{"compound": "Rb2WF7", "space_group": "C2/c", "method": "r2SCAN+U", "mean spins with what they induce (W) [μB]": 1}
{"compound": "Ag6ZnAl", "space_group": "P-6m2", "method": "r2SCAN meta-GGA", "formation energy [eV per atom]": 0.0}
{"compound": "CsLiCdTe2", "space_group": "I-4m2", "method": "DFT (PBEsol)", "electron effective mass [electron masses]": 0.16}
{"compound": "Pt2NiCu9", "space_group": "P-3m1", "system": "(0001)-oriented surface, 12.5 Å thick film", "method": "DFT (PBEsol)", "density of states within about 0.2 eV of the Fermi level [states/eV per atom]": 0.469}
{"compound": "InRhO3 perovskite", "method": "HSE06 hybrid DFT", "theoretical smallest direct gap [eV]": 2.242}
{"compound": "CsAg3Br4", "space_group": "Pm-3m", "method": "WC", "hole mass (harmonic mean over directions) [m_e]": 0.800}
{"compound": "La3MgN", "space_group": "Pm-3m", "method": "r2SCAN+rVV10", "states at the Fermi level per eV per atom of its element (La 5d)": 1.13, "states at the Fermi level per eV per atom of its element (La 4f)": 0.073, "states at the Fermi level per eV per atom of its element (N 2p)": 0.043}
{"compound": "FeNi5", "space_group": "C2/m", "system": "u: 6.1, double counting: fixed, bands: pbesol, kelvin: 600", "method": "PBEsol+DMFT at 600 K with U = 6.1 eV and a fixed double counting", "magnetic ions' share of the states at the poorer edge of the gap by DMFT, taken as 0 if there is no gap or a wide band sets it [%]": 0.00}
{"compound": "Cu2SiSe3", "space_group": "Cc", "method": "HSE06 hybrid DFT", "theoretical band gap [eV]": 1.5}
{"compound": "Cu4S3Cl", "space_group": "Pmn21", "method": "r2SCAN meta-GGA", "nearest neighbours (Cu–S) [Å]": 2.21, "nearest neighbours (Cu–Cl) [Å]": 2.41}
{"compound": "InZnGeSnOx glass (In:Zn:Ge:Sn = 35:25:21:19)", "method": "r2SCAN+rVV10", "remark": "a learned potential made the glass; this method failed its lab check; its conductivities tend to be low", "Allen-Feldman thermal conductivity (100 K) [W/(m K)]": 0.427, "Allen-Feldman thermal conductivity (150 K) [W/(m K)]": 0.552, "Allen-Feldman thermal conductivity (200 K) [W/(m K)]": 0.634, "Allen-Feldman thermal conductivity (250 K) [W/(m K)]": 0.691, "Allen-Feldman thermal conductivity (400 K) [W/(m K)]": 0.778, "Allen-Feldman thermal conductivity (500 K) [W/(m K)]": 0.804}
{"compound": "C5H6NO7V3", "space_group": "P21", "method": "r2SCAN+rVV10", "hole mass (along b) [m_e]": 23}
{"compound": "GaAl3O6", "space_group": "R-3", "method": "r2SCAN meta-GGA", "density [g/cm³]": 4.66, "energy above competing phases [meV/atom]": 11, "cohesive energy [eV/atom]": 6.06}
{"compound": "BaIn2Sn3", "space_group": "P6/mmm", "method": "r2SCAN meta-GGA", "colour CIELAB (L*)": 90, "colour CIELAB (a*)": 0.00, "colour CIELAB (b*)": 3, "colour CIELAB (C*)": 3}
{"compound": "CaAg2O4", "space_group": "I41/a", "method": "HSE06 hybrid DFT", "theoretical band gap [eV]": 2.5}
{"compound": "Y3ZrO6", "space_group": "R-3", "method": "r2SCAN meta-GGA", "magnetic moment [μB per atom]": 0.0}